r2SCAN with spin–orbit coupling gives holes in Ca2(CN2)F2 (P-3m1) (remark: The holes are so heavy that they may hop rather than move in bands, which the calculation assumes) a highest power factor over relaxation time (300 K) of 14 ×10¹⁰ W/(m K² s), a highest power factor over relaxation time (600 K) of 22 ×10¹⁰ W/(m K² s) and a highest power factor over relaxation time (900 K) of 24 ×10¹⁰ W/(m K² s).